DFT results

Within DFT-r2SCAN, monoclinic Mo2Er2C3 [C2/m] is found to have an Er 5d electron count per atom (filled states) of 2.0, a Mo 4d electron count per atom (filled states) of 5.0, a band center ε_4d − EF of occupied Mo states of -3.14 eV, a C 2p electron count per atom (filled states) of 3.2 and a band center ε_2p − EF of occupied C states of -3.52 eV. monoclinic Bi2LaBaS6 [P21/c] was studied in r2SCAN+rVV10, where its Ba 5p electron count per atom (filled states) equals 6.0, its Ba 5p-band center vs. VBM (occupied states) equals -12.95 eV, its La 5d electron count per atom (filled states) equals 1.7, its La 4f electron count per atom (filled states) equals 0.2, its La 4f-band center vs. VBM (occupied states) equals -2.05 eV and its Bi 6s electron count per atom (filled states) equals 1.9. Within DFT-r2SCAN, tetragonal GaTa5B2 [I4/mcm] is found to have a Ta 5d electron count per atom (filled states) of 3.9, a band center ε_5d − EF of occupied Ta states of -2.22 eV, a Ga 4s electron count per atom (filled states) of 1.1, a band center ε_4s − EF of occupied Ga states of -7.30 eV, a Ga 4p electron count per atom (filled states) of 2.6 and a band center ε_4p − EF of occupied Ga states of -2.76 eV. Within DFT-r2SCAN, orthorhombic Zr5AsP4 [Immm] is found to have a P 3p electron count per atom (filled states) of 3.8 and a band center ε_3p − EF of occupied P states of -4.20 eV.